Computed values

compound & space group & case & theory & remark & result \\
\hline
hexagonal DyCuSn & P6$_{3}$mc & conduction-band electrons & HSE06 & - & Seebeck coefficient (1e+18 cm⁻³ doping, 600 K) -19 μV K⁻¹; Seebeck coefficient (1e+19 cm⁻³ doping, 600 K) -19 μV K⁻¹; Seebeck coefficient (1e+20 cm⁻³ doping, 600 K) -20 μV K⁻¹; Seebeck coefficient (1e+21 cm⁻³ doping, 600 K) -22 μV K⁻¹ \\
La2Ge2Se & R-3m & at 2 GPa & mBEEF & - & near-Fermi-level density of states (DOS, window half-width ≈ 0.2 eV) 0.350 states/eV per atom \\
orthorhombic K$_{2}$CoF$_{5}$ & Pmmm & - & r²SCAN+U & - & number of electrons in occupied 3p states per K atom 6.0; occupied K 3p band centre relative to the VBM -10.47 eV; number of electrons in occupied 3d states per Co atom 6.6; occupied Co 3d band centre relative to the VBM -4.40 eV; number of electrons in occupied 2p states per F atom 5.7; occupied F 2p band centre relative to the VBM -2.15 eV \\
Nb$_{2}$Se(100)/TaBO$_{4}$(110) stack & - & - & r²SCAN+rVV10 & this method failed a lab check: work of separation & work per unit area to separate the interface into two free surfaces 1.11 J/m² \\